According to r2SCAN, the scandium tin boride Sc₃SnB (Pm-3m) has a shear modulus μ of 75 GPa and an E-modulus of 175 GPa.

At the r2SCAN level, RuPSe (P2₁/c) shows a shear modulus μ of 113 GPa and an E-modulus of 276 GPa.

According to r2SCAN+U, VMnP₂O₇ (C2) has a shear modulus μ of 58.2 GPa, an E-modulus of 152 GPa, a negative ratio of transverse to axial strain of 0.31, a density ρ of 3.72 g/cc, a bulk modulus of elasticity of 129 GPa and a universal anisotropy index A^U of 1.2.

According to r2SCAN, the scandium tantalum carbide ScTa₅C₅ (C2/m) has a shear modulus μ of 178 GPa and an E-modulus of 440 GPa.

According to r2SCAN, La3Cu2Al4 (C2/m) has a shear modulus μ of 24.6 GPa, an E-modulus of 64.9 GPa, a negative ratio of transverse to axial strain of 0.32, a density ρ of 5.20 g/cc, a bulk modulus of elasticity of 57.4 GPa and a universal anisotropy index A^U of 2.8.

At the r2SCAN level, intermetallic Hf₃Ru₄Sn (Pmmm) shows a shear modulus μ of 113 GPa, an E-modulus of 287 GPa, a negative ratio of transverse to axial strain of 0.27, a density ρ of 13.1 g/cc, a bulk modulus of elasticity of 211 GPa and a universal anisotropy index A^U of 0.12.

At the r2SCAN level, the calcium vanadium nitride Ca₃VN₃ (Cmcm) shows a shear modulus μ of 55 GPa and an E-modulus of 138 GPa.

At the r2SCAN level, the yttrium copper sulfide Y₄CuS₂ (Cmcm) shows a shear modulus μ of 42.7 GPa, an E-modulus of 108 GPa, a negative ratio of transverse to axial strain of 0.26, a density ρ of 4.84 g/cc, a bulk modulus of elasticity of 76.0 GPa and a universal anisotropy index A^U of 0.32.

According to r2SCAN, the lanthanum ruthenium arsenide LaRu₂As₂ (I4/mmm) has a shear modulus μ of 56.1 GPa, an E-modulus of 144 GPa, a negative ratio of transverse to axial strain of 0.28, a density ρ of 8.55 g/cc, a bulk modulus of elasticity of 97.0 GPa and a universal anisotropy index A^U of 1.4.

According to r2SCAN, intermetallic Zr₂Re₃Zn (P6₃/mmc) has a shear modulus μ of 86 GPa.

According to r2SCAN, Be₂Na₂Si₃O₉ (Pnma) has a shear modulus μ of 48.8 GPa, an E-modulus of 120 GPa, a negative ratio of transverse to axial strain of 0.23, a density ρ of 2.57 g/cc, a bulk modulus of elasticity of 72.6 GPa and a universal anisotropy index A^U of 0.56.

At the r2SCAN level, niobium diarsenide (C2/m) shows a shear modulus μ of 97.8 GPa, an E-modulus of 236 GPa, a negative ratio of transverse to axial strain of 0.21, a density ρ of 7.38 g/cc, a bulk modulus of elasticity of 133 GPa and a universal anisotropy index A^U of 0.26. In experiments on it, the density is 7.41 g/cm³ (monoclinic).

According to r2SCAN, the hafnium zirconium oxide Hf₁₅ZrO₃₂ (P1) has a shear modulus μ of 103 GPa and an E-modulus of 264 GPa.

According to r2SCAN, intermetallic Mg₂InAl (P4/mmm) has a shear modulus μ of 26.9 GPa, an E-modulus of 69.0 GPa, a negative ratio of transverse to axial strain of 0.28, a density ρ of 3.80 g/cc, a bulk modulus of elasticity of 53.2 GPa and a universal anisotropy index A^U of 0.13.

At the r2SCAN level, Pt4SeS3 (P-4m2) shows a shear modulus μ of 32 GPa and an E-modulus of 90 GPa.

At the r2SCAN level, LiIO3 (P63) shows a shear modulus μ of 24 GPa and an E-modulus of 59 GPa. Experiment gives LiIO3 (P63) a shear modulus of 21.84 GPa (hexagonal, 293 K, Hill average from single-crystal elastic constants, ultrasonic pulse) and a Young's modulus of 55 GPa.